Computed values

Calculations on ThUO2N2 (R-3m, No. 166) with r2SCAN+rVV10 yield a formation energy from the elements of -2.81 eV per atom.
With HSE06, we obtain for the lanthanum lutetium oxide La2Lu4O9 (C2/m, No. 12) a calculated minimum direct band gap of 5.48 eV, a volumetric mass density of 8.69 g/cm^3 and an energy above the convex hull of competing phases of 86 meV/atom.